First-principles data

pyrite cobalt disulfide(100) slab / r²SCAN / work function φ 4.75 eV
Co8Pd (space group I4/mmm), (100) surface, ending in Co over 2 Co / r²SCAN / work function φ 4.40 eV
NdRh2Si2 (space group I4/mmm), (001) surface, ending in half a plane of Nd over Si / r²SCAN / work function φ 2.52 eV
monoclinic manganese metagermanate(001) slab, 7.7 Å film / GGA-PBEsol (remark: not the ground state) / work function φ 4.72 eV